First-principles data

With r²SCAN, we obtain for NaBaUN3 (C2/c) a quadrupole coupling size (Ba) of 29.3 MHz, a highest NQR line (Ba) of 14.8 MHz, a field gradient Vzz (U) of 62.8 ×10²¹ V/m² and a field gradient's asymmetry (U) of 0.35.
Calculations on Hf2GeSiO8 (P-1, #2) with r²SCAN yield a calculated band gap of 5.10 eV.